DFT results

At the r2SCAN+rVV10 level, NaPdCl4 (space group P2_1/c, monoclinic) shows a layer thickness between outermost atomic planes of 2.75 Å, a centre-to-centre layer separation in the crystal of 5.50 Å and a minimum interlayer atom–atom distance of 3.39 Å.
At the r2SCAN+rVV10 level, C26H26Cd2N4O10 (space group P-1, triclinic) shows a layer thickness between outermost atomic planes of 9.55 Å, a centre-to-centre layer separation in the crystal of 7.58 Å and a minimum interlayer atom–atom distance of 1.71 Å.
According to r2SCAN+rVV10, Nb2PtSe4S2 (space group C2/m) has a layer thickness between outermost atomic planes of 3.53 Å, a centre-to-centre layer separation in the crystal of 6.07 Å and a minimum interlayer atom–atom distance of 3.54 Å.
At the r2SCAN+rVV10 level, tungsten(IV) telluride (WTe2) (space group P6_3/mmc, hexagonal) shows a layer thickness between outermost atomic planes of 3.60 Å, a monolayer strain on release from the crystal of 0.0 %, a centre-to-centre layer separation in the crystal of 7.11 Å and a minimum interlayer atom–atom distance of 4.06 Å.